C10H15N3O5 [P21] by r²SCAN+rVV10 => minimum H–O interatomic distance 0.98 Å, minimum H–N interatomic distance 1.01 Å, minimum C–H interatomic distance 1.08 Å, minimum C–O interatomic distance 1.25 Å, minimum C–N interatomic distance 1.33 Å, NN C–C separation 1.36 Å
Hf2TiZn5 [I4/mmm, tetragonal] by r2SCAN => bulk modulus B0 117 GPa
V2Se3 [C2/c, monoclinic] by r2SCAN => mean Bader atomic volume of vanadium 10.6 Å3, mean Bader atomic volume of selenium 26.2 Å3
Sr3Pt4Ga4 [Immm] by r2SCAN => Fermi-level density of states 0.50 per eV per atom
YScLu4Ta2O14 [C2/m, monoclinic] by r²SCAN+D3(BJ) (remark: doubtful: it includes the strain energy of another functional's geometry) => E_f -3.7 eV per atom
Sr2RuGaN [P4/mmm, tetragonal] by r2SCAN => E_f -0.4 eV per atom
Cs2LiBi [Cmcm, orthorhombic] by r²SCAN+rVV10 => density-of-states mass of conduction electrons 0.19 m_e, conduction band effective density of states Nc at 300 K 2.1e+18 cm^-3, gap to the next-higher conduction band 0.47 eV, hole effective mass mh* 3.7 m_e, density of states effective mass of holes 11 m_e, NV (300 K) 8.8e+20 cm^-3
P21/c Pd7Se2(001)/I41md NbAs(001) by r²SCAN+rVV10 => minimum distance across the interface d_min 2.49 Å
Ti2Ni3In2 [R-3m] by r2SCAN => main component Vzz of the EFG tensor at Ti 4.17 ×10²¹ V/m², quadrupole asymmetry parameter for titanium 0.00, Ti quadrupolar coupling magnitude 24.9 MHz, highest Ti NQR frequency 5.34 MHz, main component Vzz of the EFG tensor at In -2.46 ×10²¹ V/m², quadrupole asymmetry parameter for indium 0.00
AgAu3ZnGa [P21/m, monoclinic] by r2SCAN => average partial charge on silver by Bader partitioning 0.02 e, average partial charge on gold by Bader partitioning -0.41 e, average partial charge on zinc by Bader partitioning 0.61 e, average partial charge on gallium by Bader partitioning 0.61 e
ZrPtIn2 [Cmcm] by r2SCAN => minimum Pt–In interatomic distance 2.70 Å, minimum Zr–Pt interatomic distance 2.99 Å
B2 TiAl, double counting: fixed, bands: r2scan, kelvin: 600 by r²SCAN+DMFT at 600 K with a fixed double counting => share of the density of states projected onto magnetic ions at the poorer gap edge in dynamical mean-field theory (0 if there is no gap or a wide band sets it) 0.00 %
Ca3PN [Pm-3m] by r2SCAN => E_f -1.2 eV per atom
AgIn5S8 [P-42m] by PBEsol => lowest ω_opt(Γ) (< 0 if imaginary) 40.91 cm⁻¹
TiSi [Cmmm] by LDA => calculated energy band gap 0.0 eV; vs experimental value: TiSi (Pnma): band gap = 0 eV (metallic, no gap)
BaSr2Zn9 [R-3m, rhombohedral] by r2SCAN => elastic shear modulus 21.4 GPa, E-modulus 55.8 GPa, Poisson ratio (ν) 0.31, density ρ 5.95 g cm⁻³, incompressibility K 48.3 GPa, universal elastic anisotropy index 0.44